First-principles data

Task: estimate the DFT (r2SCAN) result for the (100) surface of As2Se3 [C2/m].
Answer: surface ionisation energy 5.27 eV

Task: estimate the DFT (r2SCAN) result for monoclinic ordered Hf$_{1.5}$Zr$_{0.5}$N [C2/m, no. 12].
Answer: atomic volume 15.7 Å³/atom